First-principles data

At the DFT-r2SCAN level, CaTl2SiSe4 [I-42m] shows a conventional cell volume (16 atoms) of 452.9 Å³ and a volume per atom of 28.31 Å³.

At the r2SCAN+U level, Sr4FePtO8 [Cmmm] shows a conventional cell volume of 383.9 Å³ and a number of atoms in the cell of 28.

According to DFT-PBEsol, B1 KBr has a volume of the unit cell (Z = 4) of 281.1 Å³.

According to PBE+U, KBeGdF6 [P21/m] has a unit cell volume (Z = 2) of 257.6 Å³ and a volume per atom of 14.31 Å³.

At the DFT-PBEsol level, CsIr<sub>2</sub>O<sub>6</sub> (cesium iridium oxide) [Fd-3m] shows a volume of the unit cell of 1031 Å³ and a number of atoms in the cell of 72.

According to DFT-r2SCAN, Pb2SnZn2Se5 [I4mm] has a unit cell volume of 513.1 Å³ and a number of atoms in the cell of 20.

According to DFT-r2SCAN, AuCu3-type YIn<sub>3</sub> has a unit cell volume of 98.33 Å³ and a number of atoms in the cell of 4.

At the DFT-r2SCAN level, intermetallic Sc<sub>4</sub>Ni<sub>2</sub>In<sub>5</sub> [P2/m] shows a conventional cell volume of 223.3 Å³ and a number of formula units Z of 1.

According to r2SCAN+SOC, CuHg<sub>2</sub>InTeS<sub>3</sub> [P1] has a unit cell volume of 203.7 Å³ and a number of atoms in the cell of 8.

At the DFT-r2SCAN level, Ca5TeS4 [I4/mmm] shows a unit-cell volume of 502.2 Å³, a number of formula units Z of 2 and a volume per atom of 25.11 Å³.

According to PET-OMat-S (machine-learned potential), AlBP<sub>2</sub> [Pmn2<sub>1</sub>] has a volume of the unit cell of 127.2 Å³, a number of formula units Z of 2 and a volume per atom of 15.90 Å³.

According to DFT-PBE, CuAlTe<sub>2</sub> (copper aluminum telluride) [R-3m] has a unit cell volume (hexagonal axes, Z = 3) of 273.0 Å³.

At the DFT-r2SCAN level, W<sub>2</sub>B (tungsten boride) [I4/mcm] shows a unit cell volume (12 atoms) of 147.1 Å³.

At the DFT-PBE level, PdNi3Si6 [R-3m] shows a cell volume V (hexagonal axes, Z = 3) of 410.4 Å³.

According to MACE-MPA-0 (machine-learned potential), thortveitite-type Mg<sub>2</sub>As<sub>2</sub>O<sub>7</sub> has a conventional cell volume (Z = 2) of 272.1 Å³.

At the PET-OMat-S (machine-learned potential) level, intermetallic LaRh<sub>2</sub>ZnIn<sub>2</sub> [Cccm] shows a volume of the unit cell (24 atoms) of 496.2 Å³.